Simulation summary

We ran phonons alone in r2SCAN, at 300 K on CoNi3Si8 [I4/mmm] (spin-orbit: if heavy) and found that its intrinsic (phonon-limited) resistivity ρ_e-ph at T = 300 K (r²SCAN plus SOC correction, if any) is 6.80 micro-ohm cm and its r2SCAN electron mean free path at 300 K, including any spin-orbit correction is 35.0 nm.